{"compound": "FeRh5Pd2", "space_group": "I4/mmm", "method": "r²SCAN+SOC", "magnetocrystalline anisotropy energy per unit volume [MJ/m³]": 0.22, "magnetic anisotropy energy (MAE) [meV per magnetic atom]": 0.15, "μ₀H_K [T]": 0.96, "magnetic hardness parameter √(K/(μ₀M_s²))": 0.92, "upper bound on (BH)_max [kJ/m³]": 64, "spin magnetization [T]": 0.57}
{"compound": "V3Ni7", "space_group": "C2/m", "method": "r²SCAN+SOC", "magnetocrystalline anisotropy energy per unit volume [MJ/m³]": 0.055, "magnetic anisotropy energy (MAE) [meV per magnetic atom]": 0.019, "μ₀H_K [T]": 0.44, "magnetic hardness parameter √(K/(μ₀M_s²))": 0.83, "upper bound on (BH)_max [kJ/m³]": 20, "spin magnetization [T]": 0.32}
{"compound": "MgMnF5", "space_group": "P-1", "method": "r²SCAN+SOC", "magnetocrystalline anisotropy energy per unit volume [MJ/m³]": 0.87, "magnetic anisotropy energy (MAE) [meV per magnetic atom]": 0.47}
{"compound": "Rh2FeScSb2", "space_group": "Pmn2_1", "method": "r²SCAN+SOC", "magnetocrystalline anisotropy energy per unit volume [MJ/m³]": 0.37, "magnetic anisotropy energy (MAE) [meV per magnetic atom]": 0.27, "μ₀H_K [T]": 3.1, "magnetic hardness parameter √(K/(μ₀M_s²))": 2.24, "upper bound on (BH)_max [kJ/m³]": 19, "spin magnetization [T]": 0.31}
{"compound": "Co2Fe15Y2", "space_group": "R-3m", "method": "r²SCAN+SOC", "magnetocrystalline anisotropy energy per unit volume [MJ/m³]": -0.073, "magnetic anisotropy energy (MAE) [meV per magnetic atom]": -0.0069, "spin magnetization [T]": 1.88}
{"compound": "Cr8Rh", "space_group": "I4/mmm", "method": "r²SCAN+SOC", "magnetocrystalline anisotropy energy per unit volume [MJ/m³]": -1.09, "magnetic anisotropy energy (MAE) [meV per magnetic atom]": -0.10}
{"compound": "γ-manganese dioxide", "space_group": "C2/m", "method": "r²SCAN+SOC", "magnetocrystalline anisotropy energy per unit volume [MJ/m³]": 0.29, "magnetic anisotropy energy (MAE) [meV per magnetic atom]": 0.052, "spin magnetization [T]": 0.40}
{"compound": "Ru3K2O8", "space_group": "C2/m", "method": "r²SCAN+SOC", "magnetocrystalline anisotropy energy per unit volume [MJ/m³]": 1.42, "magnetic anisotropy energy (MAE) [meV per magnetic atom]": 0.57}
{"compound": "TiMn3Ba4O12", "space_group": "R-3m", "method": "r²SCAN+SOC", "magnetocrystalline anisotropy energy per unit volume [MJ/m³]": -0.17, "magnetic anisotropy energy (MAE) [meV per magnetic atom]": -0.092}
{"compound": "Ga3Co8Fe4Si", "space_group": "R-3m", "method": "r²SCAN+SOC", "magnetocrystalline anisotropy energy per unit volume [MJ/m³]": -0.041, "magnetic anisotropy energy (MAE) [meV per magnetic atom]": -0.0038, "spin magnetization [T]": 1.37}
{"compound": "Ag3Fe(CN)6", "space_group": "P-31m", "method": "r²SCAN+SOC", "magnetocrystalline anisotropy energy per unit volume [MJ/m³]": 0.0090, "magnetic anisotropy energy (MAE) [meV per magnetic atom]": 0.016}
{"compound": "AuPt9Mn2", "space_group": "P4/mmm", "method": "r²SCAN+SOC", "magnetocrystalline anisotropy energy per unit volume [MJ/m³]": -0.14, "magnetic anisotropy energy (MAE) [meV per magnetic atom]": -0.082, "spin magnetization [T]": 0.62}